Computed values

C₅H₁₂MgN₂O₉ (space group P-1) was studied in HSE06, where its computed min. direct gap equals 3.80 eV and its computed electronic band gap Eg with SOC included equals 3.79 eV.
Within HSE06, Cl₄Hf (space group C2/c) is found to have a computed min. direct gap of 5.14 eV, a computed electronic band gap Eg with SOC included of 5.04 eV and a computed lowest direct bandgap including spin-orbit interaction of 5.12 eV.
Ag₂AsO₆V (space group P-1) was studied in HSE06, where its computed min. direct gap equals 2.96 eV and its computed electronic band gap Eg with SOC included equals 2.88 eV.
Ge₂PdPtTi₂ (space group Pm) was studied in HSE06, where its computed min. direct gap equals 1.26 eV, its computed electronic band gap Eg with SOC included equals 1.13 eV and its computed lowest direct bandgap including spin-orbit interaction equals 1.20 eV.
Within HSE06, Br₆CsMnY (space group P312) is found to have a computed min. direct gap of 4.83 eV.
Within HSE06, LiNpCl6 (space group C2/m) is found to have a computed min. direct gap of 2.54 eV.
Within HSE06, Sr2GaGeP (space group P21/m) is found to have a computed min. direct gap of 0.88 eV and a computed electronic band gap Eg with SOC included of 0.39 eV.
Within r2SCAN, Rh₅Sb₅Ta₄ (space group I-4) is found to have a computed min. direct gap of 1.54 eV and a computed electronic band gap Eg with SOC included of 1.14 eV.
Within HSE06, Cs2RbAlCl6 (space group Fm-3m) is found to have a computed min. direct gap of 6.22 eV and a computed electronic band gap Eg with SOC included of 6.20 eV.
GeNb₂O₆ (space group Cc) was studied in r2SCAN, where its computed min. direct gap equals 2.11 eV.
Within HSE06, As₂Mn₂Ra (space group I4/mmm) is found to have a computed min. direct gap of 1.37 eV and a computed electronic band gap Eg with SOC included of 1.06 eV.
Within HSE06, CsRbMg2P2 (space group P4/nmm) is found to have a computed min. direct gap of 2.14 eV and a computed electronic band gap Eg with SOC included of 2.11 eV.
Experimentally, MgO5Ti2 (Cmcm) has a band gap of 3.4 eV (pseudobrookite). karrooite (MgO₅Ti₂) was studied in HSE06, where its computed min. direct gap equals 4.53 eV.
GaLi₅S₄ (space group P-42m) was studied in r²SCANh, where its computed min. direct gap equals 3.50 eV, its computed electronic band gap Eg with SOC included equals 3.34 eV, its mass per unit volume equals 2.26 g/cc and its energy relative to competing phases equals 102 meV/atom.
Within r2SCAN, AgO₆Se₂Tl (space group C2/c) is found to have a computed min. direct gap of 1.94 eV and a computed electronic band gap Eg with SOC included of 1.61 eV.
KO₃Rh (space group R-3) was studied in HSE06, where its computed min. direct gap equals 1.76 eV.